First-principles data

BaSrYVO6 (I-4), on the lattice of BaSrYTaO6 / GGA-PBEsol (remark: doubtful: two programs disagree under PBEsol) / conduction-band effective mass: 1.09 m₀
double perovskite Cs2NaFeCl6 / r2SCAN+U+rVV10 / conduction-band effective mass: 19.00 m₀
rhombohedral ScAsO3 (R3m) / r²SCAN / conduction-band effective mass: 1.40 m₀
Ag3AlSe3 (P21/c) / r2SCAN+rVV10 / conduction-band effective mass: 0.30 m₀
tetragonal Ba2BiTcO6 (I4/m) / r²SCAN / conduction-band effective mass: 2.70 m₀
tetragonal K2AmP4O12 (I-4) / r²SCAN / conduction-band effective mass: 0.52 m₀
orthorhombic Mg3CdO4 (Pmn21) / r²SCAN / conduction-band effective mass: 0.35 m₀
triclinic C4H5IN2O (P-1), ε_biax = -1.5% in the (010) plane / r2SCAN+D3(BJ)-ATM / conduction-band effective mass: 1.46 m₀
monoclinic Y2H2O2SeS (Pm) / r²SCAN / conduction-band effective mass: 2.19 m₀
trigonal MgZnMo2N4 (P-3m1), under uniaxial strain of -2.4% in the [0001] direction / GGA-PBEsol / conduction-band effective mass: 0.53 m₀
tetragonal KLi2SrH5 (P4/mmm) / r²SCAN / conduction-band effective mass: 0.82 m₀
monoclinic Ba3Sc2Sb4 (C2/m) / r2SCAN+rVV10 / conduction-band effective mass: 2.20 m₀
orthorhombic Mg3Ti2O7 (Cmc21) / r²SCAN / conduction-band effective mass: 2.70 m₀
TlSrPO4 (P21/m) / r2SCAN+rVV10 / conduction-band effective mass: 0.98 m₀
triclinic C9H9NO3S (P-1) / r2SCAN+rVV10 / conduction-band effective mass: 5.70 m₀
orthorhombic Cs2K4IBr5 (Cmmm) / GGA-PBEsol / conduction-band effective mass: 0.38 m₀
K2PdBr4Cl2 (C2/m) / r2SCAN+rVV10 / conduction-band effective mass: 0.65 m₀
trigonal CdGeIn2O5 (P3m1), at the lattice parameters of CdGeGa2O5 / rev-vdW-DF2 / conduction-band effective mass: 0.20 m₀
AlB12H12 (P-1) / r2SCAN+rVV10 / conduction-band effective mass: 6.80 m₀
Pb3MnBr6Cl2 (C2/m) / r2SCAN+U+rVV10 / conduction-band effective mass: 0.57 m₀
cubic SrY2O4 (Fd-3m) / LDA / conduction-band effective mass: 0.43 m₀
tetragonal Sr2Y2O4IBr (P4mm), SL with (m, n) = (1, 1) / vdW-DF2 / conduction-band effective mass: 0.50 m₀
Ge3SeTe2 (P3m1) / rSCAN / conduction-band effective mass: 0.23 m₀
trigonal Cs3BaMn2F9 (P-3m1) / r2SCAN+U / conduction-band effective mass: 0.47 m₀